DFT results

Crystal; Space group; Functional; Magnetic moment [μ_B/atom]
AlBa2Ga3; Cm, No. 8; r2SCAN; 0.00
Ba2FeO3; Immm, No. 71; r2SCAN+U; 0.00